Computed values

Pb₄ZrHf₃Mg₈ (I4/mmm, No. 139)
functional: PBEsol
volume of the unit cell: 686.2 Å³
number of atoms in the cell: 32

BeIrLu (I4₁md, No. 109)
functional: r2SCAN
volume of the unit cell (Z = 4): 200.4 Å³
volume per atom: 16.70 Å³

Zr₂Ag (Fmmm, No. 69)
functional: PBE
volume of the unit cell: 257.9 Å³
number of atoms in the cell: 12

SnPdLa (P6̄m2, No. 187)
functional: optB88-vdW
volume of the unit cell (3 atoms): 75.65 Å³
volume per atom: 25.22 Å³